Computed values

crystal; space group; method; result
V2GaSi; P6_3/mmc, #194; r2SCAN; "volume of the conventional unit cell 119.9 Å³; number of atoms in the cell 8; volume per atom 14.99 Å³"
SrTc2P2; I4/mmm, #139; PBEsol; "volume of the conventional unit cell 177.0 Å³; number of atoms in the cell 10; volume per atom 17.70 Å³"
SiO2; P3121; rigid-ion Morse (force field); volume of the conventional unit cell (9 atoms) 114.1 Å³
Pd3ZnAl2; Pmma; r2SCAN; unit cell volume (12 atoms) 169.3 Å³
Pb4Sn2S2Te3Se; Cm, #8; HSE06; "volume of the unit cell 735.0 Å³; number of atoms in the cell 24"
NaMg2As2H; P4mm, #99; PBE; "cell volume V 143.8 Å³; number of atoms in the cell 6"
tetragonal Na3SbS4; P-421c; r2SCAN+rVV10; "conventional cell volume (16 atoms) 363.2 Å³; volume per atom 22.70 Å³"
Ba2MnTeO6; P4/mmm, #123; r2SCAN+rVV10; "cell volume 137.1 Å³; number of formula units Z 1"
MgLaNi2Al2; P-3m1, #164; r2SCAN; unit cell volume (Z = 1) 110.6 Å³
LiFeAs; P4/nmm, #129; PBE; "cell volume V 88.08 Å³; number of atoms in the cell 6"
Sb3N5; C2/c, #15; HSE06; "conventional cell volume 549.3 Å³; number of formula units Z 4"
Mg2TiSiO6; R3, #146; PET-MAD-S 1.6 (machine-learned potential); unit-cell volume (hexagonal axes, Z = 3) 283.5 Å³